DFT results

tetragonal Ru₂LaC₂ in I4/mmm, tetragonal, spin-orbit: if heavy / r2SCAN / resistivity at 300 K of a square wire 8 nm wide in r2SCAN, with any correction for spin-orbit coupling: 48.5 μΩ cm
Zr6P2O in C2/m / r2SCAN / resistivity at 300 K of a square wire 8 nm wide in r2SCAN, with any correction for spin-orbit coupling: 64.0 μΩ cm / Drude lifetime of the electrons at 300 K in r2SCAN, with any correction for spin-orbit coupling: 10.2 fs / phonon-limited resistivity at 77 K by Ziman's formula in r2SCAN, with any correction for spin-orbit coupling: 8.19 μΩ cm / plasma energy in r2SCAN, with any correction for spin-orbit coupling: 2.82 eV / rise of the phonon-limited resistivity with temperature at 300 K in r2SCAN, with any correction for spin-orbit coupling: 0.376 % per K / ratio of the highest to the lowest resistivity by direction in r2SCAN, with any correction for spin-orbit coupling: 2.54